{"formula": "KNaBr2", "sg": "P-3m1, trigonal", "xc": "r2SCAN", "unit cell volume [Å³]": 123.6, "number of formula units Z": 1, "volume per atom [Å³]": 30.90}
{"formula": "Nb12InAl3", "sg": "Pmmm", "xc": "r2SCAN", "volume of the unit cell [Å³]": 283.8, "number of formula units Z": 1}
{"formula": "NiSi", "sg": "Pmmn", "xc": "PET-OMAD-S (machine-learned potential)", "unit cell volume (Z = 2) [Å³]": 45.25, "volume per atom [Å³]": 11.31}
{"formula": "Mo2Ru3Ni", "sg": "Cm", "xc": "PBEsol", "unit cell volume [Å³]": 163.0, "number of atoms in the cell": 12}
{"formula": "CuAlF5", "sg": "Immm", "xc": "SevenNet-l3i5 (machine-learned potential)", "conventional cell volume [Å³]": 165.2, "number of atoms in the cell": 14, "volume per atom [Å³]": 11.80}
{"formula": "Hf5C2Ge2Sn", "sg": "R3m", "xc": "HSE06", "conventional cell volume (hexagonal axes) [Å³]": 616.9, "number of formula units Z": 3, "volume per atom [Å³]": 20.56}
{"formula": "Pb4CdTe5", "sg": "I4/mmm, tetragonal", "xc": "GFN1-xTB (tight binding)", "volume of the unit cell [Å³]": 600.1, "number of atoms in the cell": 20, "volume per atom [Å³]": 30.01}
{"formula": "antifluorite Li2Se", "xc": "r2SCAN", "conventional cell volume (12 atoms) [Å³]": 214.3}
{"formula": "Co3InSnS2", "sg": "R-3m", "xc": "PBEsol", "cell volume (hexagonal axes, 21 atoms) [Å³]": 318.8}
{"formula": "AgZnInTe3", "sg": "C222_1, orthorhombic", "xc": "HSEsol", "conventional cell volume [Å³]": 746.4, "number of formula units Z": 4}
{"formula": "HoNiPb5", "sg": "Pm", "xc": "r2SCAN", "conventional cell volume [Å³]": 1916, "number of atoms in the cell": 70}
{"formula": "Mg3Pb3Se5Te", "sg": "P3m1", "xc": "PBEsol", "conventional cell volume (Z = 1) [Å³]": 387.7}
{"formula": "Ca2GaSe4", "sg": "P2_1/c, monoclinic", "xc": "r²SCAN+rVV10", "volume of the conventional unit cell (Z = 8) [Å³]": 1393, "volume per atom [Å³]": 24.88}
{"formula": "alpha-Mg2C3", "xc": "r2SCAN", "volume of the unit cell [Å³]": 125.3, "number of atoms in the cell": 10}
{"formula": "Mg2CdO3", "sg": "P2/m, monoclinic", "xc": "MACE-MPA-0 (machine-learned potential)", "conventional cell volume [Å³]": 133.5, "number of atoms in the cell": 12}
{"formula": "ErRu3C", "sg": "Pm-3m", "xc": "r2SCAN", "cell volume [Å³]": 69.75, "number of atoms in the cell": 5}
{"formula": "MgZrAs2Se6", "sg": "P-1, triclinic", "xc": "r²SCAN+rVV10", "unit cell volume (Z = 4) [Å³]": 974.4}
{"formula": "β-Sn", "sg": "I4_1/amd, tetragonal", "xc": "PBE", "unit cell volume (4 atoms) [Å³]": 113.5}
{"formula": "SrSb2Te4", "sg": "P2_1/m, monoclinic", "xc": "r2SCAN", "unit cell volume (Z = 6) [Å³]": 1583}
{"formula": "Cd3HgSSe3", "sg": "Pm, monoclinic", "xc": "HSE06", "unit cell volume [Å³]": 226.2, "number of formula units Z": 1}
{"formula": "C10H8ClN3", "sg": "P-1, triclinic", "xc": "HSE06+D3(BJ)", "unit cell volume [Å³]": 451.8, "number of formula units Z": 2}
{"formula": "Ge2As2Te5", "sg": "P-3m1, trigonal", "xc": "rev-vdW-DF2", "cell volume [Å³]": 248.3, "number of atoms in the cell": 9}
{"formula": "AlScInN3", "sg": "Imm2, orthorhombic", "xc": "PET-OMat-S (machine-learned potential)", "unit-cell volume (Z = 2) [Å³]": 132.8}
{"formula": "elpasolite Cs2NaYBr6", "xc": "r2SCAN", "volume of the conventional unit cell [Å³]": 1458, "number of atoms in the cell": 40, "volume per atom [Å³]": 36.44}
{"formula": "CaAu", "sg": "Cmcm, orthorhombic", "xc": "r²SCAN-L", "unit cell volume [Å³]": 203.3, "number of atoms in the cell": 8}
{"formula": "cubic AlN", "sg": "F-43m, cubic", "xc": "MEAM (force field)", "volume of the unit cell [Å³]": 83.17, "number of atoms in the cell": 8}
{"formula": "TaNb3Pt", "sg": "Cmmm, orthorhombic", "xc": "PBEsol", "unit cell volume [Å³]": 339.3, "number of atoms in the cell": 20, "volume per atom [Å³]": 16.97}
{"formula": "Ba2NiReO6", "sg": "Fm-3m, cubic", "xc": "r²SCAN+U", "unit cell volume [Å³]": 523.6, "number of atoms in the cell": 40}
{"formula": "cubic LiI", "xc": "PBEsol+D3(BJ)", "cell volume V (Z = 4) [Å³]": 193.7}
{"formula": "NaCl-type ScP", "xc": "PBE", "volume of the unit cell (8 atoms) [Å³]": 150.1, "volume per atom [Å³]": 18.77}
{"formula": "Zn2InSbTe2", "sg": "Imm2, orthorhombic", "xc": "r²SCAN+rVV10", "unit-cell volume (Z = 2) [Å³]": 364.2}
{"formula": "CaZnO2", "sg": "I4_1/amd, tetragonal", "xc": "r2SCAN", "volume of the conventional unit cell (Z = 4) [Å³]": 190.1, "volume per atom [Å³]": 11.88}